monoclinic La3BiO3 (C2/m), neutral V_Bi defect, Bi-rich / r2SCAN / defect formation energy without geometry optimisation 3.60 eV
MgZnTeSe (R3m), neutral Te vacancy, Te-rich / r2SCAN+rVV10 / defect formation energy without geometry optimisation 4.42 eV / change in total magnetic moment 0.0 Bohr magnetons
Ni4B3 (C2/c), neutral Ni vacancy, site 8f at 0.21 0.43 0.79, Ni-rich / r2SCAN / defect formation energy without geometry optimisation 1.69 eV / change in total magnetic moment 0.0 Bohr magnetons
SrIn2O4 (Pnma), neutral In vacancy, site 4c at 0.07 0.25 0.39, In-rich / r2SCAN / defect formation energy without geometry optimisation 10.00 eV
Ti2InC MAX phase, neutral V_In defect, In-rich / r2SCAN / defect formation energy without geometry optimisation 2.60 eV / change in total magnetic moment 0.0 Bohr magnetons
monoclinic Mo3Al8 (C2/m), neutral V_Mo defect, site 2a at 0 0 0, Mo-rich / r2SCAN / defect formation energy without geometry optimisation 2.54 eV / change in total magnetic moment 0.0 Bohr magnetons
rhombohedral Zn2SiO4 (zinc silicate) (R-3), neutral V_O defect, site 18f at 0.0 0.32 0.75, O-rich / r2SCAN / defect formation energy without geometry optimisation 5.79 eV / change in total magnetic moment 0.0 Bohr magnetons
tetragonal W2FeB2 (P4/mbm), neutral V_Fe defect, Fe-rich / r2SCAN / defect formation energy without geometry optimisation 1.90 eV / change in total magnetic moment 2.7 Bohr magnetons